First-principles data

## Cu3PSe4 (I-42m, no. 121)
HSEsol results
unit cell volume: 320.0 Å³
number of atoms in the cell: 16
volume per atom: 20.00 Å³

## praseodymium oxide (Pr2O3) (P-3m1, no. 164)
GGA-PBEsol results
unit cell volume: 72.50 Å³
number of formula units Z: 1

## LaGdIn6 (P4/mmm)
r²SCAN results
unit cell volume (8 atoms): 207.8 Å³

## Sc2IrNi intermetallic (Cmmm, no. 65)
HSE results
unit cell volume (8 atoms): 128.9 Å³

## Nb4BCTe2 (P-3m1, no. 164)
GGA-PBE results
unit cell volume: 133.8 Å³
number of atoms in the cell: 8

## sodium gadolinium selenide (NaGdSe2) (R-3m, no. 166)
BLYP+U results
unit cell volume (hexagonal axes): 337.3 Å³
number of atoms in the cell: 12

## chromium vanadium oxide (Cr3V3O10) (P-1, no. 2)
r2SCAN+U results
unit cell volume (16 atoms): 161.6 Å³
volume per atom: 10.10 Å³

## Sc2Sn3Sb2S12 (C2/m)
HSE06+D3 results
unit cell volume (Z = 4): 1824 Å³

## ZrAlNi6 (P4/mmm)
HISS results
unit cell volume: 93.50 Å³
number of atoms in the cell: 8

## Zr2CTe (P63/mmc, no. 194)
r²SCAN results
unit cell volume (8 atoms): 145.9 Å³

## yttrium bismuth aluminum oxide (YBiAl2O6) (I-42m, no. 121)
SevenNet-l3i5 (machine-learned potential) results
unit cell volume: 213.0 Å³
number of atoms in the cell: 20

## Mg3RhPt2In3 intermetallic (P-62m, no. 189)
GGA-PBEsol results
unit cell volume: 161.2 Å³
number of atoms in the cell: 9

## PdTa2Se6 (C2/m)
r2SCAN+rVV10 results
unit cell volume: 401.6 Å³
number of atoms in the cell: 18
volume per atom: 22.31 Å³

## YZnGa intermetallic (P63/mmc, no. 194)
BEEF-vdW results
unit cell volume (Z = 2): 123.2 Å³

## barium strontium yttrium oxide (BaSrY4O8) (F-43m, no. 216)
LDA results
unit cell volume: 915.4 Å³
number of formula units Z: 4

## thorium zirconium oxide (Th2ZrO6) (Cm, no. 8)
HSE results
unit cell volume: 240.8 Å³
number of atoms in the cell: 18
volume per atom: 13.38 Å³

## CuNi5In2 intermetallic (Amm2, no. 38)
GGA-PBEsol results
unit cell volume (16 atoms): 201.9 Å³

## TiSeHI (R3m)
HSE06+D3 results
unit cell volume (hexagonal axes): 219.4 Å³
number of formula units Z: 3
volume per atom: 18.28 Å³

## Na4Pt6Ga7 (Im-3m)
r²SCAN results
unit cell volume (34 atoms): 575.3 Å³

## Sc8BiSbSe6 (Cmmm, no. 65)
r²SCAN results
unit cell volume: 705.6 Å³
number of atoms in the cell: 32
volume per atom: 22.05 Å³

## Hf7Ge3O20 (P1, no. 1)
r²SCAN results
unit cell volume (Z = 1): 333.9 Å³
volume per atom: 11.13 Å³

## potassium nickel arsenide (KNiAs) (P4/nmm, no. 129)
r2SCAN+rVV10 results
unit cell volume (6 atoms): 127.9 Å³

## BaMnSbSe4 (Pnma, no. 62)
r²SCAN results
unit cell volume (Z = 4): 811.7 Å³

## bcc Au
EAM (force field) results
unit cell volume (2 atoms): 34.51 Å³

## TaPt (Pmma)
GGA-PBEsol results
unit cell volume: 63.78 Å³
number of formula units Z: 2

## BaPbBO3Br (P3, no. 143)
r2SCAN-L results
unit cell volume (7 atoms): 160.1 Å³

## Na2GeMoN4 (I-4, no. 82)
GGA-PBEsol results
unit cell volume (Z = 2): 226.7 Å³
volume per atom: 14.17 Å³

## SrGa5 intermetallic (P6/mmm, no. 191)
r²SCAN results
unit cell volume: 125.3 Å³
number of atoms in the cell: 6

## gold indium oxide (AuInO2) (P3m1, no. 156)
PBE+D3(BJ) results
unit cell volume: 65.90 Å³
number of atoms in the cell: 4
volume per atom: 16.48 Å³

## W2ON2 (R3m, no. 160)
r2SCAN+rVV10 results
unit cell volume (hexagonal axes): 163.5 Å³
number of atoms in the cell: 15
volume per atom: 10.90 Å³

## beryllium cadmium zinc selenide (BeCd2ZnSe4) (Pm, no. 6)
MACE-MPA-0 (machine-learned potential) results
unit cell volume: 200.2 Å³
number of formula units Z: 1
volume per atom: 25.02 Å³

## manganese sulfide (MnS2) (Pa-3, no. 205)
GGA-PBEsol results
unit cell volume (12 atoms): 160.7 Å³